Compound, Space group, Method, Remark, Result
RaSr2Pb6As6, P-31m, DFT (r2SCAN), -, unit cell volume 480.5 Å³; number of atoms in the cell 15
orthorhombic VFeB₂, No. 38, SevenNet-0 (machine-learned potential), doubtful: it relaxed to a cell whose proportions differ from the given one's by over 8%, unit cell volume 68.90 Å³; number of atoms in the cell 8
hexagonal Ba₃Ag₂, No. 187, DFT (r2SCAN), -, unit cell volume 240.9 Å³; number of atoms in the cell 5
tetragonal Pb₂InTaO₆, No. 123, hybrid DFT (HSE06), -, unit cell volume (Z = 1) 138.0 Å³
BaZnS2, P3121, DFT (r2SCAN), -, unit cell volume (12 atoms) 325.3 Å³; volume per atom 27.11 Å³
monoclinic KScMg₂F₈, No. 8, WC, -, unit cell volume 313.5 Å³; number of atoms in the cell 24; volume per atom 13.06 Å³
cubic NbNiGa, No. 216, DFT-PBE, -, unit cell volume (Z = 4) 190.4 Å³
WIrB4, P-6m2, DFT (r2SCAN), -, unit cell volume (Z = 1) 56.22 Å³; volume per atom 9.370 Å³